{"compound": "Ge2SiO6", "space_group": "C2/c", "system": "one germanium and one silicon atom with their lattice sites swapped, charge: 0", "method": "DFT (r2SCAN)", "energy to exchange two nearby atoms [eV]": -0.08}
{"compound": "Nb2Pt3", "space_group": "Immm", "system": "Nb and Pt on each other's sites, charge: 0", "method": "DFT (r2SCAN)", "energy to exchange two nearby atoms [eV]": 1.20}
{"compound": "LaNiSn", "space_group": "Pnma", "system": "one nickel and one tin atom with their lattice sites swapped, charge: 0", "method": "DFT (r2SCAN)", "energy to exchange two nearby atoms [eV]": 1.68}
{"compound": "ordered Mg0.5Cd0.5Te", "space_group": "R3m", "system": "one cadmium and one magnesium atom with their lattice sites swapped, charge: 0", "method": "r2SCAN+rVV10", "energy to exchange two nearby atoms [eV]": 0.00}
{"compound": "LaRh3", "space_group": "R-3m", "system": "one lanthanum and one rhodium atom with their lattice sites swapped, charge: 0", "method": "DFT (r2SCAN)", "energy to exchange two nearby atoms [eV]": 2.26}
{"compound": "tetragonal PdF2", "system": "one fluorine and one palladium atom with their lattice sites swapped, charge: 0", "method": "DFT (r2SCAN)", "energy to exchange two nearby atoms [eV]": 4.41}
{"compound": "Zn4V2O9", "space_group": "P21", "system": "V and Zn on each other's sites, charge: 0", "method": "DFT (r2SCAN)", "energy to exchange two nearby atoms [eV]": 1.98}
{"compound": "Na2Th(PO4)2", "space_group": "C2/c", "system": "Na and Th on each other's sites, charge: 0", "method": "DFT (r2SCAN)", "energy to exchange two nearby atoms [eV]": 1.30}
{"compound": "Sr2SnO4", "space_group": "P42/ncm", "system": "one tin and one strontium atom with their lattice sites swapped, charge: 0", "method": "DFT (r2SCAN)", "energy to exchange two nearby atoms [eV]": 4.33}
{"compound": "BaMo3O10", "space_group": "P21/c", "system": "Ba and Mo on each other's sites, charge: 0", "method": "DFT (r2SCAN)", "remark": "ends as another defect, in which an exchanged atom lies far from the site that it was given", "energy to exchange two nearby atoms [eV]": 2.50}
{"compound": "La4Si2O7S3", "space_group": "I41/amd", "system": "one lanthanum and one silicon atom with their lattice sites swapped, charge: 0", "method": "DFT (r2SCAN)", "remark": "ends as another defect, in which an exchanged atom lies far from the site that it was given", "energy to exchange two nearby atoms [eV]": 6.09}
{"compound": "B20 FeSi", "system": "one iron and one silicon atom with their lattice sites swapped, charge: 0", "method": "DFT (r2SCAN)", "energy to exchange two nearby atoms [eV]": 2.26}